DFT results

According to PBEsol, Ti2AlC MAX phase (space group P6_3/mmc) has a volume of the conventional unit cell of 109.0 Å³ and a number of formula units Z of 2. At the HSE06 level, B3 Pd1 (space group P-6m2) shows a volume of the conventional unit cell of 34.32 Å³ and a number of formula units Z of 1. At the MACE-MPA-0 (machine-learned potential) level, Co3 Ge2 Pd1 Si2 (space group Pm) shows a volume of the conventional unit cell (Z = 1) of 105.5 Å³. At the PBEsol level, H4 In1 Rb1 (space group I-4m2) shows a volume of the conventional unit cell of 218.5 Å³, a number of formula units Z of 2 and a volume per atom of 18.21 Å³. At the PBEsol level, C3 Nb2 Ta1 (space group P-3m1) shows a volume of the conventional unit cell of 65.95 Å³ and a number of formula units Z of 1. At the PET-OMAD-S (machine-learned potential) level, Mg8SnGe3 (space group Pm-3m) shows a volume of the conventional unit cell (12 atoms) of 269.4 Å³. According to PBEsol, ordered Mg0.2Zn0.8O (space group R-3m) has a volume of the conventional unit cell (hexagonal axes, 30 atoms) of 289.9 Å³. According to PBEsol, Al2 Bi4 Sn1 Zn1 (space group I-42m) has a volume of the conventional unit cell of 529.4 Å³ and a number of atoms in the cell of 16.